## Al3Au4La2Sc (space group No. 115)
DFT-r2SCAN results
shear modulus: 28.7 GPa
Young's modulus: 78.0 GPa
Poisson ratio: 0.36
density: 9.11 g/cm³
hydrostatic bulk modulus: 93.7 GPa
universal anisotropy index: 0.34

## B2 ScRu (space group Pm-3m)
DFT-r2SCAN results
shear modulus: 57.2 GPa
Young's modulus: 153 GPa
Poisson ratio: 0.33
density: 7.45 g/cm³
hydrostatic bulk modulus: 152 GPa
universal anisotropy index: 0.59
experiment: Young's modulus 155 GPa (B2), density 7.4 g/cm³ (B2)